Simulation summary

compound	symmetry	method	result
TiTaV4	F-43m	DFT-r2SCAN	magnitude of the spin contribution to the titanium magnetic moment in the presence of SOC 0.14 μ_B; magnitude of the spin contribution to the vanadium magnetic moment in the presence of SOC 0.16 μ_B; total ms (with SOC) 1.15 μB per formula unit
triclinic NaTlCo2Cl8	No. 2	r2SCAN+U+rVV10	magnitude of the spin contribution to the cobalt magnetic moment in the presence of SOC 2.84 μ_B; magnitude of the spin contribution to the chlorine magnetic moment in the presence of SOC 0.17 μ_B
monoclinic NpTe2I2	No. 12	r2SCAN+rVV10	magnitude of the spin contribution to the neptunium magnetic moment in the presence of SOC 3.33 μ_B
C15 HfZn2	Fd-3m	DFT-r2SCAN	magnitude of the spin contribution to the hafnium magnetic moment in the presence of SOC 0.61 μ_B; total ms (with SOC) 1.04 μB per formula unit